1. Gd<sub>3</sub>CuO<sub>6</sub> (P-1): DFT (PBEsol) magnetic moment per atom 0.0 μB/atom
2. BiTeCl (P6<sub>3</sub>mc), atomically thin sheet, 3-layer slab: r2SCAN+D3(BJ) cleavage energy E<sub>cl</sub> 0.3 J/m^2